DFT results

La5O2NS4 (C2/m), at 300 K / r2SCAN / median phonon mean free path for heat conduction 42 nm / median vg of heat-carrying phonons 2.5 km/s / median relaxation time of heat-carrying phonons 14 ps
GaI3O9 (P63), at 300 K / r2SCAN / median phonon mean free path for heat conduction 24 nm / median vg of heat-carrying phonons 1.9 km/s / median relaxation time of heat-carrying phonons 10 ps
Ba3O5SSc2 (P4/mmm), at 600 K / r2SCAN / median phonon mean free path for heat conduction 2.3 nm / median vg of heat-carrying phonons 2.6 km/s / median relaxation time of heat-carrying phonons 1.6 ps
NiPtS4 (P2/m), at 300 K / r2SCAN+rVV10 / median phonon mean free path for heat conduction 170 nm / median vg of heat-carrying phonons 3.2 km/s / median relaxation time of heat-carrying phonons 46 ps
BiCs2SbSr2 (P4mm), at 300 K / r2SCAN+rVV10 / median phonon mean free path for heat conduction 16 nm / median vg of heat-carrying phonons 1.3 km/s / median relaxation time of heat-carrying phonons 12 ps
α-quartz O2Si (P3221), at 600 K / r2SCAN / median phonon mean free path for heat conduction 2.1 nm / median vg of heat-carrying phonons 3.4 km/s / median relaxation time of heat-carrying phonons 0.70 ps
BaMg5Bi4 (P-3m1), at 300 K / r2SCAN+rVV10 / median phonon mean free path for heat conduction 8.7 nm / median vg of heat-carrying phonons 1.4 km/s / median relaxation time of heat-carrying phonons 6.6 ps
ZnFeAlO4 (Imma), at 600 K / r2SCAN+U / median phonon mean free path for heat conduction 53 nm / median vg of heat-carrying phonons 4.1 km/s / median relaxation time of heat-carrying phonons 11 ps
TaTe4 (P4/ncc), at 600 K / r2SCAN+rVV10 / median phonon mean free path for heat conduction 36 nm / median vg of heat-carrying phonons 2.0 km/s / median relaxation time of heat-carrying phonons 18 ps
CdZnSe2 (P3m1), at 300 K / r2SCAN+rVV10 / median phonon mean free path for heat conduction 54 nm / median vg of heat-carrying phonons 1.7 km/s / median relaxation time of heat-carrying phonons 32 ps
AgNi2S4V (P-42m), at 300 K / r2SCAN / median phonon mean free path for heat conduction 35 nm / median vg of heat-carrying phonons 1.9 km/s / median relaxation time of heat-carrying phonons 16 ps
mullite-type Bi2Fe4O9, at 300 K / r2SCAN+U / median phonon mean free path for heat conduction 73 nm / median vg of heat-carrying phonons 2.3 km/s / median relaxation time of heat-carrying phonons 32 ps